Crystal, Theory, Result
Lu3Si5 on c-BN(110), r2SCAN, interface energy 2.81 J/m²
PdGa₅/Si(111), r2SCAN, interface energy 0.41 J/m²
Ta2Si on β-Ga2O3(-201), r2SCAN, interface energy -0.94 J/m²
HfGe₂/InGaAs₂(110), r2SCAN, interface energy 0.67 J/m²
HfW₂/Ge(100), r2SCAN, interface energy 0.58 J/m²
Hf on BP(001), r2SCAN, interface energy -0.15 J/m²
Ag on Cd2SeTe(110), r2SCAN, interface energy 0.679 J/m²
TiP/SiGe(110), r2SCAN, interface energy 1.32 J/m²
Gd/AlP(110), r2SCAN, interface energy -2.22 J/m²
YIn3 on SiGe(001), r2SCAN, interface energy 0.54 J/m²
Cu₂Sb/N-terminated diamond(100), r2SCAN, interface energy 3.59 J/m²
ScGa/InGaP₂(110), r2SCAN, interface energy -0.50 J/m²
"PdSi/Si(111), with B segregation", r2SCAN, interface energy 1.20 J/m²
Y₂Au/Ga₂AsP(110), r2SCAN, interface energy -1.78 J/m²
Rh₂Sb/AlGaN₂(0001̄), r2SCAN, interface energy 2.19 J/m²
Ni2Ge on α-Ga2O3(11-20), r2SCAN, interface energy 2.05 J/m²
interphase boundary between Cu and Ru, r2SCAN, interface energy 1.05 J/m²; work of separation 3.36 J/m²
PdTe on α-Ga2O3(0001), r2SCAN, interface energy 1.41 J/m²
TaRu/ZnO(0001), r2SCAN, interface energy -1.10 J/m²
Y₂Au/H-terminated diamond(100), r2SCAN, interface energy 1.22 J/m²
HfSi/InGaAs₂(001), r2SCAN, interface energy 0.660 J/m²
La₅Si₃/In₂AsP(110), r2SCAN, interface energy -1.27 J/m²
LaPt2 on CdS(000-1), r2SCAN, interface energy -0.50 J/m²